Cl6K3Na2Rb (C2/m, no. 12) | r²SCAN+rVV10 shifted to the HSE06 gap | photon energy hν at the 1 per micron onset of direct absorption 6.40 eV | calculated offset of the absorption onset above the band gap 0.02 eV | photon energy hν at the 10 per micron onset of direct absorption 7.10 eV | α at 589 nm (direct transitions only) 0.00 per μm | η_max of an ideal 0.5 μm thick solar cell (direct transitions only) 0.0 %
C18H24N2O4Pd (P-1, no. 2) | r²SCAN+rVV10 shifted to the HSE06 gap | photon energy hν at the 1 per micron onset of direct absorption 4.97 eV | calculated offset of the absorption onset above the band gap 0.78 eV | photon energy hν at the 10 per micron onset of direct absorption 5.10 eV | α at 589 nm (direct transitions only) 0.00 per μm | η_max of an ideal 0.5 μm thick solar cell (direct transitions only) 0.0 %
Cl10RaSr4 (R-3m, no. 166) | r²SCAN+rVV10 shifted to the HSE06 gap | photon energy hν at the 1 per micron onset of direct absorption 6.94 eV | calculated offset of the absorption onset above the band gap 0.45 eV | photon energy hν at the 10 per micron onset of direct absorption 7.52 eV | α at 589 nm (direct transitions only) 0.00 per μm | η_max of an ideal 0.5 μm thick solar cell (direct transitions only) 0.0 %
K2BiAuCl6 (P1) | r²SCAN+rVV10 shifted to the HSE06 gap | photon energy hν at the 1 per micron onset of direct absorption 4.37 eV | calculated offset of the absorption onset above the band gap 0.12 eV | photon energy hν at the 10 per micron onset of direct absorption 4.63 eV | α at 589 nm (direct transitions only) 0.00 per μm | η_max of an ideal 0.5 μm thick solar cell (direct transitions only) 0.0 %
MgSe2Zn (R3m, no. 160) | r²SCAN+rVV10 shifted to the HSE06 gap | photon energy hν at the 1 per micron onset of direct absorption 2.80 eV | calculated offset of the absorption onset above the band gap 0.03 eV | photon energy hν at the 10 per micron onset of direct absorption 3.83 eV | α at 589 nm (direct transitions only) 0.00 per μm | η_max of an ideal 0.5 μm thick solar cell (direct transitions only) 6.9 %
Al2N3Y (Cmc21, no. 36) | r²SCAN shifted to the HSE06 gap | photon energy hν at the 1 per micron onset of direct absorption 3.85 eV | calculated offset of the absorption onset above the band gap 0.46 eV | photon energy hν at the 10 per micron onset of direct absorption 4.98 eV | α at 589 nm (direct transitions only) 0.00 per μm | η_max of an ideal 0.5 μm thick solar cell (direct transitions only) 0.5 %
Mg3MnTe4 (Pmn21) | r²SCAN+rVV10 shifted to the HSE06 gap | photon energy hν at the 1 per micron onset of direct absorption 3.37 eV | calculated offset of the absorption onset above the band gap 0.08 eV | photon energy hν at the 10 per micron onset of direct absorption 3.76 eV | α at 589 nm (direct transitions only) 0.00 per μm | η_max of an ideal 0.5 μm thick solar cell (direct transitions only) 1.9 %
C12H23NO4 (Cc, no. 9) | r²SCAN+rVV10 shifted to the HSE06 gap | photon energy hν at the 1 per micron onset of direct absorption 7.30 eV | calculated offset of the absorption onset above the band gap 0.57 eV | photon energy hν at the 10 per micron onset of direct absorption 7.60 eV | α at 589 nm (direct transitions only) 0.00 per μm | η_max of an ideal 0.5 μm thick solar cell (direct transitions only) 0.0 %
BaC2O6Sr (C2/c, no. 15) | r²SCAN shifted to the HSE06 gap | photon energy hν at the 1 per micron onset of direct absorption 7.29 eV | calculated offset of the absorption onset above the band gap 0.64 eV | photon energy hν at the 10 per micron onset of direct absorption 8.12 eV | α at 589 nm (direct transitions only) 0.00 per μm | η_max of an ideal 0.5 μm thick solar cell (direct transitions only) 0.0 %
HgFeBrF4 (C2/m) | r²SCAN+U+rVV10 shifted to the HSE06 gap | photon energy hν at the 1 per micron onset of direct absorption 3.10 eV | calculated offset of the absorption onset above the band gap 0.04 eV | photon energy hν at the 10 per micron onset of direct absorption 4.35 eV | α at 589 nm (direct transitions only) 0.00 per μm | η_max of an ideal 0.5 μm thick solar cell (direct transitions only) 3.0 %
Ni7O24P6Tl4 (Cm, no. 8) | r²SCAN+U shifted to the HSE06 gap | photon energy hν at the 1 per micron onset of direct absorption 4.33 eV | calculated offset of the absorption onset above the band gap 0.09 eV | photon energy hν at the 10 per micron onset of direct absorption 4.90 eV | α at 589 nm (direct transitions only) 0.00 per μm | η_max of an ideal 0.5 μm thick solar cell (direct transitions only) 0.0 %
Br4FeKLi (I-4, no. 82) | r²SCAN+U+rVV10 shifted to the HSE06 gap | photon energy hν at the 1 per micron onset of direct absorption 4.02 eV | calculated offset of the absorption onset above the band gap 0.31 eV | photon energy hν at the 10 per micron onset of direct absorption 5.00 eV | α at 589 nm (direct transitions only) 0.00 per μm | η_max of an ideal 0.5 μm thick solar cell (direct transitions only) 0.1 %
Ba2N3Nb (C2/c, no. 15) | r²SCAN shifted to the HSE06 gap | photon energy hν at the 1 per micron onset of direct absorption 3.00 eV | calculated offset of the absorption onset above the band gap 0.08 eV | photon energy hν at the 10 per micron onset of direct absorption 3.39 eV | α at 589 nm (direct transitions only) 0.00 per μm | η_max of an ideal 0.5 μm thick solar cell (direct transitions only) 4.4 %
CaO6PtTe (P-31c, no. 163) | r²SCAN shifted to the HSE06 gap | photon energy hν at the 1 per micron onset of direct absorption 4.31 eV | calculated offset of the absorption onset above the band gap 0.12 eV | photon energy hν at the 10 per micron onset of direct absorption 4.58 eV | α at 589 nm (direct transitions only) 0.00 per μm | η_max of an ideal 0.5 μm thick solar cell (direct transitions only) 0.0 %
BiInO6Te (P-31c, no. 163) | r²SCAN shifted to the HSE06 gap+SOC | photon energy hν at the 1 per micron onset of direct absorption 3.32 eV | calculated offset of the absorption onset above the band gap 0.34 eV | photon energy hν at the 10 per micron onset of direct absorption 3.63 eV | α at 589 nm (direct transitions only) 0.00 per μm | η_max of an ideal 0.5 μm thick solar cell (direct transitions only) 1.9 %
BaO6PuTb (P-31c, no. 163) | r²SCAN shifted to the HSE06 gap (remark: 4f levels left out) | photon energy hν at the 1 per micron onset of direct absorption 3.32 eV | calculated offset of the absorption onset above the band gap 0.09 eV | photon energy hν at the 10 per micron onset of direct absorption 3.66 eV | α at 589 nm (direct transitions only) 0.00 per μm | η_max of an ideal 0.5 μm thick solar cell (direct transitions only) 2.1 %